Calculated properties

crystal	symmetry	functional	remark	net magnetisation [μB per formula unit]
iron tetrafluoride	R-3	r²SCAN+U	the magnetic order is undecided	1.33